{"compound": "FeCr₃Mo₂", "space_group": "#166", "method": "mTASK", "N(E) within ~0.4 eV of EF [states/eV per atom]": 1.179}
{"compound": "Sb2Te2Se on InSe", "method": "r²SCAN+rVV10 with HSE06 band edges", "remark": "this method failed a lab check: barrier for holes", "ΔEv (InSe relative to Sb₂Te₂Se) [eV]": -1.22}
{"compound": "Na₂TeO₃", "space_group": "#14", "method": "DD-r²SCANH with spin-orbit coupling", "minimum direct energy gap less the fundamental gap with the dielectric-dependent hybrid DD-r²SCANH [eV]": 0.05}
{"compound": "In₄NPAs₂", "space_group": "#160", "system": "-1% uniaxial strain along [1-100]", "method": "DFT-PBEsol", "lowest ω_opt(Γ) (< 0 if imaginary) [cm⁻¹]": 32.48}